First-principles data

## Y8C4Bi in C2/m, neutral Y vacancy (site 2 of 4), 26-atom cell
r2SCAN meta-GGA results
mean radial shift ⟨Δr⟩ of the defect's first neighbours (negative if inward): 0.260 Å
maximum host-atom displacement: 0.292 Å

## Ti2Nb2CN3 in P4mm, neutral Nb monovacancy (next to 4 C and 2 N), 32 atoms per supercell
r2SCAN meta-GGA results
mean radial shift ⟨Δr⟩ of the defect's first neighbours (negative if inward): 0.009 Å
maximum host-atom displacement: 0.097 Å

## In4Al2N5As in Cm, neutral As-on-In antisite (site 3 of 4), 36-atom cell
r2SCAN meta-GGA results
mean radial shift ⟨Δr⟩ of the defect's first neighbours (negative if inward): 0.127 Å
maximum host-atom displacement: 0.513 Å

## Ti4PdS8 in I-4m2, neutral S vacancy (3-fold site), 26-atom cell
r2SCAN meta-GGA results
mean radial shift ⟨Δr⟩ of the defect's first neighbours (negative if inward): 0.357 Å
maximum host-atom displacement: 0.399 Å

## Hf3Pt2S3Se7 in P3m1, neutral Hf monovacancy (site 1 of 3), 45 atoms per supercell
r²SCAN+D3(BJ) results
mean radial shift ⟨Δr⟩ of the defect's first neighbours (negative if inward): -0.051 Å
maximum host-atom displacement: 0.306 Å

## Zr5Sb3P in P63/mcm, neutral P monovacancy, 36 atoms per supercell
r2SCAN meta-GGA results
mean radial shift ⟨Δr⟩ of the defect's first neighbours (negative if inward): -0.019 Å
maximum host-atom displacement: 0.176 Å